Calculated properties

Compound & Symmetry & Method & Remark & Result \\
\hline
NbZn16 & Cmcm & r2SCAN meta-GGA & - & 4d orbital population per Nb atom (occupied states) 5.5; centroid of the occupied Nb 4d PDOS (E$_{F}$ = 0) -2.16 eV; 3d orbital population per Zn atom (occupied states) 10; centroid of the occupied Zn 3d PDOS (E$_{F}$ = 0) -7.93 eV \\
Mn$_{2}$TeS$_{6}$ & C2/m & r²SCAN+rVV10 & may be too low, without LO-TO splitting & phonon cutoff frequency 369 cm^-1 \\
face-centered cubic Al(111)/trigonal MgO$_{2}$H$_{2}$(0001) & - & r²SCAN+rVV10 & this method failed a lab check: work of separation & work of separation 0.300 J m-2 \\
KBiSTe & R3m & ωB97X & - & calculated lowest direct band-gap energy E$_{dir}$ 6.430 eV \\
V$_{6}$NiSb & Pm-3 & r2SCAN meta-GGA & - & reflectance (λ = 450 nm) 58 %; reflectance (λ = 550 nm) 63 %; reflectance (λ = 633 nm) 69 %; reflectance (λ = 650 nm) 69 % \\
Cs$_{3}$La$_{3}$CeS$_{8}$ & R-3m & r²SCAN+rVV10 & - & mean atomic volume 33.8 Å³ per atom \\
anti-K2NiF4-type Ca$_{4}$Bi$_{2}$O(001)/tetragonal Ba$_{4}$As$_{2}$O(001) & - & r²SCAN+rVV10 & - & work of separation 0.50 J m-2; shortest distance across the interface 3.08 Å; dipole-induced potential shift at the interface 1.84 eV \\
L21 Ni$_{2}$MnGe(331) & - & r2SCAN meta-GGA & perhaps lowered by a distortion & E$_{surf}$ 1.50 J m-2 \\
Co$_{2}$TeO$_{3}$ & C2/c & r²SCAN+U & - & isochoric specific heat capacity (298 K) 0.419 J/g·K \\
MnCoB$_{2}$ & P2$_{1}$/m & r2SCAN meta-GGA & - & enthalpy of formation -0.31 eV atom⁻¹ \\
Ba3AuIn & Fmmm & r2SCAN meta-GGA & - & C$_{11}$ 52.3 GPa; C$_{12}$ 13.2 GPa; C$_{13}$ 14.1 GPa; C$_{22}$ 40.4 GPa; C$_{23}$ 22.7 GPa; C$_{33}$ 34.4 GPa \\
Y2Ag2TeSe3 & Cm & r²SCAN+rVV10 & - & hole effective mass at 17 degrees from the direction perpendicular to the bc plane 0.43 m_0; effective hole mass parallel to b 0.50 m_0; m$_{h}$* (17° from c) 0.56 m_0 \\